## CaRu₂O₆ in Pnma, calculated at 600 K
r²SCAN results
frequency at 50% cumulative lattice thermal conductivity for 100 nm grains: 89 cm⁻¹
frequency at 90% cumulative lattice thermal conductivity for 100 nm grains: 295 cm⁻¹

## CaCrB₃O₇ in Cmme, calculated at 300 K
r2SCAN+U results
frequency at 50% cumulative lattice thermal conductivity for 100 nm grains: 182 cm⁻¹
frequency at 90% cumulative lattice thermal conductivity for 100 nm grains: 520 cm⁻¹